GeSi3As [P-3m1]
functional: r²SCAN+rVV10
magnetic moment: 0.00 μB/formula unit

Na$_2$MnVBr$_6$ [R3]
functional: DFT-r2SCAN
magnetic moment: 2.0 μB/formula unit

TlLaTeSe [P3m1]
functional: r²SCAN+rVV10
magnetic moment: 0.00 μB/formula unit

Mg$_2$SnF$_6$ [C2]
functional: DFT-HSE06
magnetic moment: 0.00 μB/formula unit

CaSe [P63/mmc]
functional: DFT-r2SCAN
magnetic moment: 0.00 μB/formula unit

Ag2In2Te3S [C2]
functional: DFT-r2SCAN
magnetic moment: 0.00 μB/formula unit

KAuO$_2$ [Cmce]
functional: DFT-r2SCAN
magnetic moment: 0.00 μB/formula unit

Fe$_2$CuAl [I4/mmm]
functional: DFT-r2SCAN
magnetic moment: 5.03 μB/formula unit

CoNi$_6$Sb [P4/mmm]
functional: DFT-r2SCAN
magnetic moment: 0.00 μB/formula unit

Rb$_2$RaH$_4$ [I$\bar{4}$2d]
functional: DFT-r2SCAN
magnetic moment: 0.00 μB/formula unit

Cs$_3$Sc$_2$Br$_9$ [P6$_3$/mmc]
functional: r²SCAN+rVV10
magnetic moment: 0.00 μB/formula unit

orthorhombic GdNiO$_3$
functional: r²SCAN+U
remark: the magnetic order is undecided
magnetic moment: 8.0 μB/formula unit